We ran DFT-r2SCAN on Cr₃B₂ (chromium boride) (#127) and found that its bulk elastic modulus is 252 GPa. We ran DFT-r2SCAN on the Sc-Cu compound ScCu₂ (#139) and found that its bulk elastic modulus is 112 GPa. When La₉Pt₂₆B₁₀ (lanthanum platinum boride) (#139) is calculated with DFT-r2SCAN, the bulk elastic modulus is 163 GPa. We ran DFT-r2SCAN on SrLa3MgAlO8 (Amm2) and found that its bulk elastic modulus is 154 GPa. When InHf₄N₃ (indium hafnium nitride) (#194) is calculated with DFT-r2SCAN, the bulk elastic modulus is 198 GPa. When Pb₇S₃Se₄ (#160) is calculated with DFT-PBEsol, the bulk elastic modulus is 56 GPa. When the Co-Ni compound Co₃Ni (#12) is calculated with DFT-r2SCAN, the bulk elastic modulus is 218 GPa. We ran DFT-r2SCAN on Cu₄Te₅O₁₂Cl₄ (#85) and found that its bulk elastic modulus is 50 GPa. When NdTe₂Se (#63) is calculated with r2SCAN+rVV10, the bulk elastic modulus is 49 GPa. When PbPtS (lead platinum sulfide) (#198) is calculated with r2SCAN+rVV10, the bulk elastic modulus is 118 GPa. We ran DFT-r2SCAN on CaLaZn (I4mm) and found that its bulk elastic modulus is 30 GPa. We ran DFT-PBEsol on ordered TlCl₀.₄Br₀.₆ (#12) and found that its bulk elastic modulus is 22 GPa. When L10 NiPt (P4/mmm) is calculated with DFT-r2SCAN, the bulk elastic modulus is 234 GPa. When the Mg-Hf-Ir compound MgHfIr₂ (#225) is calculated with DFT-r2SCAN, the bulk elastic modulus is 203 GPa. When the Ca-Rh-Zn compound Ca₂RhZn (#11) is calculated with DFT-r2SCAN, the bulk elastic modulus is 44 GPa. When ordered Zr₃Sn₀.₅Si₀.₅ (#200) is calculated with SevenNet-l3i5 (machine-learned potential), the bulk elastic modulus is 128 GPa.